We ran r2SCAN on orthorhombic BaAl4O7 [Pnma, No. 62] (at T = 600 K) and found that its phonon thermal conductivity along the a axis is 1.7 W/m-K, its lattice thermal conductivity along the b axis is 1.4 W/m-K and its lattice thermal conductivity κ_l in the c direction is 2.0 W/m-K.
We ran PBEsol on MgZnSSe [R3m] and found that its calculated E_g is 1.87 eV.
We ran r2SCAN on hexagonal Co2Pd6Cu [P-6m2, No. 187] and found that its unscreened free-electron (Drude) plasma energy is 5.52 eV, its minimum Drude plasma frequency over polarization directions is 2.52 eV, its first (lowest) plasmon energy is 7.96 eV, its localised surface plasmon Q factor (−ε_1/ε_2) for 633 nm light is 0.52, its solar absorptance at zero transmittance is 30 % and its fraction of daylight transmitted by a 10-nm-thick film is 21 %.
When rhombohedral Pd3Au2In2 [R-3m, No. 166] is calculated with r2SCAN+rVV10, the DOS near E_F (about ±0.4 eV) is 0.326 states/eV per atom.